DFT results

| Compound | Symmetry | Functional | Optical absorption edge at 1 μm⁻¹ (direct transitions only) [eV] | Calculated optical absorption onset relative to E_g [eV] | Optical absorption edge at 10 μm⁻¹ (direct transitions only) [eV] | Absorption coefficient at 589 nm from direct transitions [per μm] | Photovoltaic efficiency limit of a 0.5 μm film from direct optical transitions [%] |
|---|---|---|---|---|---|---|---|
| C17H10Br2O4S | P-1 | r2SCAN+rVV10 shifted to the HSE06 gap | 3.74 | 0.00 | 3.76 | 0.00 | 0.4 |
| MgPaI6 | C2/m | r2SCAN+rVV10 shifted to the HSE06 gap | 4.14 | 1.20 | 4.41 | 0.00 | 0.8 |
| Ba2SrMoO6 | I4/m | r2SCAN shifted to the HSE06 gap | 3.93 | 0.31 | 4.14 | 0.00 | 0.2 |
| C10H16MnO9S | P21, no. 4 | r2SCAN+rVV10 shifted to the HSE06 gap | 5.03 | 0.62 | 5.15 | 0.00 | 0.0 |
| C5H4N2O2 | Pnma, no. 62 | r2SCAN+rVV10 shifted to the HSE06 gap | 4.15 | 0.21 | 4.84 | 0.00 | 0.0 |
| Ra2HgO2I2 | C2/m, no. 12 | r2SCAN+rVV10 shifted to the HSE06 gap | 4.37 | 0.24 | 4.85 | 0.00 | 0.0 |